{"formula": "Ba2Sb2O5", "sg": "P2_1/m, #11", "xc": "DFT (r2SCAN)", "calculated electronic band gap [eV]": 2.64}